Crystal	Space group	Method	Result
Os	P63/mmc	r2SCAN+rVV10	unit-cell volume (2 atoms) 27.82 Å³
Sn$_2$SiGe$_4$C	Cm, #8	GFN1-xTB (tight binding)	cell volume V (16 atoms) 339.5 Å³; volume per atom 21.22 Å³
LuScSi$_2$O$_7$	C2, #5	MACE-MPA-0 (machine-learned potential)	conventional cell volume (Z = 2) 269.8 Å³
NbTe	P-6m2, #187	DFT-PBEsol	unit cell volume (2 atoms) 41.97 Å³; volume per atom 20.98 Å³
hexagonal LaBr$_3$	-	vdW-DF2	unit-cell volume (8 atoms) 272.5 Å³; volume per atom 34.06 Å³
Ba$_{16}$Ag$_{15}$Sb$_{15}$PH	Amm2, #38	HSEsol	unit-cell volume 2913 Å³; number of formula units Z 2; volume per atom 30.34 Å³
VMn2Bi3	R-3c	r2SCAN+rVV10	volume of the unit cell (hexagonal axes, 36 atoms) 852.8 Å³
IBr$_2$Cl$_5$	P1, #1	rVV10	unit cell volume 243.4 Å³; number of formula units Z 1
MoRh$_3$Ga$_2$	P4/mmm, #123	HSEsol	conventional cell volume (6 atoms) 80.25 Å³
TaNbCN	Imm2, #44	PET-MAD-S 1.6 (machine-learned potential)	volume of the unit cell 179.3 Å³; number of formula units Z 4
Ca$_2$RuGe$_2$	C2/m, #12	DFT-r2SCAN	unit cell volume 433.2 Å³; number of formula units Z 4
InGa$_4$BAs$_6$	Pm, #6	DFT-r2SCAN	volume of the unit cell (Z = 1) 264.4 Å³